Simulation summary

[r2SCAN+SOC] CdGaSbSe in R3m, #160: CBM effective mass = 0.04 mₑ
[r2SCAN+rVV10] C5H8O3 in C2/c: CBM effective mass = 4.00 mₑ
[r2SCAN] BiLa3O7 in Cmcm, #63: CBM effective mass = 0.76 mₑ
[HSEsol] MnRhSiTi in F-43m, #216: CBM effective mass = 0.50 mₑ
[AM05] Br5CuLi4 in R3m, #160, uniaxial strain ε = +1% along [11-20]: CBM effective mass = 0.36 mₑ
[r2SCAN+D3(BJ)] Te3SeO8 in Pm: CBM effective mass = 0.93 mₑ
[r2SCAN+U] beta-BiFeO3 in Pnma: CBM effective mass = 2.20 mₑ
[r2SCAN+rVV10] GeORbS2Tl in C2/m, #12: CBM effective mass = 1.00 mₑ